| Compound | Symmetry | Method | Result |
|---|---|---|---|
| WK3F8 | Cmc21, orthorhombic | r2SCAN+U | field gradient Vzz (W) 41.7 ×10²¹ V/m²; field gradient's asymmetry (W) 0.00 |
| BiLa3Na4S8 | R-3m, rhombohedral | r2SCAN+rVV10 | field gradient Vzz (La) 4.68 ×10²¹ V/m²; field gradient's asymmetry (La) 0.11; quadrupole coupling size (La) 23.3 MHz; highest NQR line (La) 4.99 MHz; field gradient Vzz (Bi) -2.69 ×10²¹ V/m²; field gradient's asymmetry (Bi) 0.00 |